First-principles data

BaCoF6 [R-3m] / r2SCAN+U / crystallographic density D_x: 4.75 g cm⁻³ / formation energy ΔE_cp relative to the most competing phases: -88 meV per atom
C8H10S4 [#4] / HSE06+D3 / theoretical smallest direct gap: 3.180 eV
MgBeSn2P4(1 1 2) slab [#82], P (out of 3 P) termination above P, from the bulk band edges / r²SCAN / E_vac − E_CBM: 4.0 eV
Li2Ti3O7 (lithium trititanate) [#11], Ta_Ti (site 3 of 3), site fraction 1/12 / r²SCAN / substitution energy: 1.5 eV